| Crystal | Symmetry | Theory | Unit-cell volume [Å³] | Number of formula units Z |
|---|---|---|---|---|
| As<sub>2</sub>S<sub>3</sub> | #8 | r²SCAN+rVV10 | 258.1 | 2 |